Computed values

crystal & space group & case & theory & result \\
\hline
P-31m Ta2N(10-10) on R-3c Ga2O3(01-12) & - & - & r2SCAN+rVV10 & shortest nearest-neighbour distance across the interface 2.03 Å; interfacial dipole 0.208 eV \\
Nb$_6$WIr & #38 & - & r2SCAN & imaginary part of the dielectric constant due to interband transitions at 3 eV 18; imaginary part of the dielectric constant due to interband transitions at 5 eV 18 \\
Ca$_2$Sc$_2$Ge$_2$O & #139 & - & r2SCAN & unscreened plasma frequency 1.44 eV; root mean square (RMS) electron velocity on the Fermi surface 4.13 ×10⁵ m/s; λ × ρ$_0$ 107 ×10⁻¹⁶ Ω m²; minimum plasma frequency 1.09 eV; maximum plasma energy ħω_p 1.59 eV; ρλ product along the best axis 91.7 ×10⁻¹⁶ Ω m² \\
K$_2$Fe(SO$_4$)$_2$·2H$_2$O & #2 & - & r2SCAN+U & net spin moment 0.00 μB per atom \\
antiperovskite Ca$_3$SnO & - & hole carriers & HSE06 + spin-orbit coupling & Seebeck coefficient at 600 K and a carrier concentration of 1e+18 cm⁻³ 150 uV/K; Seebeck coefficient at 600 K and a carrier concentration of 1e+19 cm⁻³ 196 uV/K; Seebeck coefficient at 600 K and a carrier concentration of 1e+20 cm⁻³ 87 uV/K \\
CrRh$_2$O$_6$ & #162 & - & r2SCAN & ρλ along the worst axis 38.1 ×10⁻¹⁶ Ω m²; charge-current spin polarization P$_j$ 100 % \\
Cs$_2$USbS$_6$ & #166 & - & r2SCAN+rVV10 & energy above hull (E$_{hull}$) 57 meV/atom; cohesive energy (E$_{coh}$) 4.02 eV/atom; mass per unit volume 4.69 g/cm3; DFT+SOC formation energy -1.148 eV/atom \\
K$_6$InBi$_3$ & #2 & - & r2SCAN+rVV10 & mean Bader basin volume V$_{Bader}$ of K 26.6 Å³; mean Bader basin volume V$_{Bader}$ of In 37.8 Å³; mean Bader basin volume V$_{Bader}$ of Bi 72.0 Å³ \\
V$_2$OF$_5$ & #7 & - & r2SCAN+U shifted to the HSE06 gap & refractive index extrapolated to infinite wavelength 1.83; high-frequency dielectric constant 3.33; refractive index at 589 nm 1.93; birefringence Δn at long wavelengths 0.306; birefringence at a wavelength of 589 nm 0.392; V-number 7.3 \\
SnF4 & Ccce & - & r2SCAN+rVV10 & electron effective mass along the a axis 0.45 mₑ; electron effective mass along c 0.46 mₑ; m$_e$* along b 0.86 mₑ \\
barium nickel trioxide & No. 194 & temperature: 300 & Boltzmann equation in PET-MAD, on a structure that the potential relaxed and DFT didn't & isotropic average of the lattice thermal conductivity κ$_l$ at 300 K from MLP-based BTE calculations 16.58 W/(m·K); κ$_L$ along the highest-κ$_L$ direction (BTE, MLIP, 300 K) 43.35 W/(m·K); smallest principal value of the MLIP-based BTE lattice thermal conductivity tensor at 300 K 3.19 W/(m·K); κ$_L$ anisotropy (max/min) at 300 K from the phonon BTE with an ML potential 13.59; isotropic average of κ$_l$ at 300 K in the absence of isotopic disorder (MLFF-based Boltzmann transport calculation) 17.55 W/(m·K); MLIP-predicted mean relative line width of the phonon modes at 300 K from the Peierls-Boltzmann equation 1.34 % \\
P4/nmm CaHCl(001) on P63/mmc GaSe(0001) & - & - & r2SCAN+rVV10 & separation work 0.181 J/m²; shortest nearest-neighbour distance across the interface 3.51 Å; interfacial dipole -0.142 eV \\